Compound; Symmetry; Theory; CIELAB lightness L*; CIE a*; CIELAB b*; Chroma (C*_ab)
Pt3RhSr2As4; P-4m2, tetragonal; r²SCAN; 74; 2; 13; 13
Ni7Fe; Fm-3m, cubic; r²SCAN; 86; 0.00; 4; 4
V3CoNi4; I4/mmm; r²SCAN; 84; 0.00; 0.00; 0.00
Ir2Ca3As4; C2/m, monoclinic; r²SCAN; 72; -1; 2; 3
Mn5Mo; F-43m, cubic; r²SCAN; 84; 1; 3; 3
Y2ScAu; Imm2; r²SCAN; 76; -3; 0.00; 3
WH (tungsten monohydride); P63/mmc, hexagonal; r²SCAN; 75; -1; -2; 2
Ag3BrCl3; P21/m, monoclinic; r2SCAN+rVV10; 34; 38; 4; 38
AuLa6As5; C2/m, monoclinic; r2SCAN+rVV10; 68; 3; 8; 9
Al3IrSr2; P63/mmc, hexagonal; r²SCAN; 76; -7; 1; 7
CsV2TeO8; P-3; r²SCAN; 33; 6; -18; 19
Zn2Au2Li; C2/m, monoclinic; r²SCAN; 87; 4; 1; 4
Au4PdHf; C2/m, monoclinic; r²SCAN; 77; 1; 4; 4
Y8P3Te4S; R-3m, rhombohedral; r2SCAN+rVV10; 59; 3; 3; 4
Cu6SrGe2; P4/mmm, tetragonal; r²SCAN; 82; -3; 5; 6
Li5Hg4Pb; P4/mmm; r²SCAN; 91; 2; -2; 3
In3ZnBa4; P4/mmm, tetragonal; r²SCAN; 84; 0.00; 2; 2
In2Ag3Mg4; C2/m, monoclinic; r²SCAN; 91; 0.00; 1; 1
AlIrRh2; I4/mmm, tetragonal; r²SCAN; 84; 0.00; 3; 3
ZnCo4Ti; F-43m, cubic; r²SCAN; 82; 2; 2; 3
PtCe; Cmcm, orthorhombic; r²SCAN; 72; 0.00; -5; 5
Ga2Co2Y; P4/nmm, tetragonal; r²SCAN; 80; -1; 8; 9
Cu2Mg4Ca; P42/mnm, tetragonal; r²SCAN; 92; -2; 4; 4
Sc2MgSiC; P4/mmm; r²SCAN; 75; -2; -1; 2
InRh2SrSi; P4/nmm, tetragonal; r²SCAN; 79; 4; 4; 6
GdAuPb; F-43m; r²SCAN; 77; 3; 3; 4
Ni5Co; P4/mmm, tetragonal; r²SCAN; 86; 0.00; -1; 1
PtYAs; P63/mmc, hexagonal; r²SCAN; 72; -1; 4; 4
Zr2AsP; P63/mmc, hexagonal; r²SCAN; 75; -1; 5; 5
BaCaIr2N2; P-4m2; r²SCAN; 72; 11; 2; 11
Sr2NiSn6; Amm2; r²SCAN; 79; -1; 4; 4
ZnPtSc2; P4/mmm, tetragonal; r²SCAN; 75; 4; 12; 13